According to rVV10, C10H12P2O4 (#2) has a harmonic mean of the directional hole effective masses of 2.188 m_0.
At the SCAN level, ordered Ca5N2Se0.5S1.5 (#1) (remark: doubtful) shows a harmonic mean of the directional hole effective masses of 1.776 m_0.